[HSE06] Mn2PtGe in P4/mmm, -1.2% uniaxial strain along [100]: calculated VBM–CBM gap = 0.00 eV
[r²SCAN] CuMoO4 in P-1: calculated VBM–CBM gap = 1.36 eV
[HSE06] C26H20N6 in P-1: calculated VBM–CBM gap = 1.71 eV
[r²SCAN+rVV10] HfTeSe4 in P2/m: calculated VBM–CBM gap = 0.95 eV
[LDA] B3NP2 in Imm2, uniaxially strained by +1.2% along [001]: calculated VBM–CBM gap = 0.73 eV
[G0W0 with spin-orbit coupling] lead hexaaluminate (PbAl12O19) in P63/mmc: calculated VBM–CBM gap = 6.18 eV
[r²SCAN] CeZnN2 in R-3m: calculated VBM–CBM gap = 1.53 eV
[HSE06] KAuTe2 in P4/mbm: calculated VBM–CBM gap = 1.21 eV